Simulation summary

| Formula | Space group | System | Theory | Remark | Result |
|---|---|---|---|---|---|
| F4Mn3O2 | C2, #5 | - | r2SCAN+U shifted to the HSE06 gap | - | refractive index at 589 nm (at 41° from c) 1.06; refractive index at 589 nm (along b) 2.49; refractive index at 589 nm (at 42° from a) 2.42 |
| GeIn2N4Zn | Pc, #7 | - | r²SCAN | - | density 6.60 g/cm³; energy above competing phases 16 meV/atom; cohesive energy 3.86 eV/atom |
| Mn2Mo | Fd-3m, #227 | - | r²SCAN | - | quadrupole coupling size (Mn) 7.06 MHz; highest NQR line (Mn) 2.00 MHz |
| HfSe6Zr2 | P-3m1, #164 | - | r2SCAN+rVV10 | - | highest phonon frequency 267 cm-1; mean phonon frequency 146 cm-1; Debye temperature of the mean phonon frequency 279 K; widest phonon gap 0 cm-1; zero point energy 27.1 meV/atom; isochoric specific heat at 298 K 0.257 J/(g K) |
| BaCdPSbYb | Cmc2_1, #36 | - | r2SCAN+rVV10 | - | resistivity times mean free path along worst axis 832 ×10⁻¹⁶ Ω m² |
| Cs2O12Te3Zr | R-3m, #166 | - | r²SCAN | - | electron density of states mass 0.49 m_e; effective density of conduction states at 300 K 8.6e+18 per cm³; distance to the next conduction band 2.83 eV; hole mass 2.9 m_e; hole density of states mass 8.2 m_e; effective density of valence states at 300 K 5.9e+20 per cm³ |
| chalcopyrite As2BeSn | - | - | r²SCAN | - | bulk over shear modulus 1.46; longitudinal sound speed 5.01 km/s; transverse sound speed 3.00 km/s; mean sound speed 3.32 km/s; Debye temperature 351 K; minimum lattice thermal conductivity 0.77 W/(m K) |
| GeHfS3 | Pnma, #62 | at 300 K | r2SCAN+rVV10 | - | frequency below which heat is carried in 100 nm grains (50%) 63 cm-1; frequency below which heat is carried in 100 nm grains (90%) 118 cm-1 |
| Cl4CsF2Sb | P4_2/m, #84 | - | r2SCAN+rVV10 | - | electron density of states mass 0.74 m_e; effective density of conduction states at 300 K 1.6e+19 per cm³; distance to the next conduction band 0.81 eV; hole mass 4.9 m_e; hole density of states mass 10 m_e; effective density of valence states at 300 K 8.4e+20 per cm³ |
| cubic CaS(100) with a fcc Rh(100) overlayer | - | - | r2SCAN+rVV10 with HSE06 band edges | this method failed a lab check: a barrier's change between two metals on one substrate | electron barrier 1.18 eV; hole barrier 2.22 eV |
| AsRhSb | P2_1/c, #14 | H in an interstitial position | HSE06 | - | transition level above valence band (+1/0) 0.59 eV; transition level below conduction band (+1/0) 0.00 eV |
| O4Sb2Sr | C2/m, #12 | - | r2SCAN+rVV10 | - | bulk over shear modulus 1.55; longitudinal sound speed 3.01 km/s; transverse sound speed 1.77 km/s; mean sound speed 1.96 km/s; Debye temperature 223 K; minimum lattice thermal conductivity 0.53 W/(m K) |
| YAu4Si2 | Cmmm | - | r²SCAN | - | resistivity times mean free path along worst axis 15.9 ×10⁻¹⁶ Ω m² |
| AgLaSe2SrTe | Cmcm, #63 | - | r2SCAN+rVV10 | - | field gradient Vzz (La) 4.93 ×10²¹ V/m²; field gradient's asymmetry (La) 0.53; quadrupole coupling size (La) 24.6 MHz; highest NQR line (La) 5.11 MHz; field gradient Vzz (Te) -14.0 ×10²¹ V/m²; field gradient's asymmetry (Te) 0.07 |
| ZnTiN2 | Pna21 | (010) surface, 16.2 Å film | HSE06 | - | surface ionization energy 5.12 eV |
| GeNdNi | Pnma, #62 | - | r²SCAN | - | energy of formation -0.72 eV per atom |